DFT results

Within HSE06 hybrid DFT, BaNb2O6 [C2/m] is found to have a cell volume of 281.5 Å³, a number of atoms in the cell of 18 and a volume per atom of 15.64 Å³. Within r2SCAN meta-GGA, HfV3Al2C2 [P3m1] is found to have a conventional cell volume (Z = 1) of 103.7 Å³. Within PET-MAD-S 1.6 (machine-learned potential), GaP [P42/mnm] is found to have a volume of the conventional unit cell (Z = 4) of 170.3 Å³ and a volume per atom of 21.29 Å³. Within r2SCAN meta-GGA, K7CuTa8O24 [P4mm] is found to have a cell volume V of 508.4 Å³, a number of formula units Z of 1 and a volume per atom of 12.71 Å³.